Calculated properties

amorphous SiO2/largely crystalline HfO2 with an oxide layer of 50% Mo and 50% P by DFT-r2SCAN (remark: a learned potential made the glass) -> per-cation energy referenced to the corresponding crystalline oxide -0.453 eV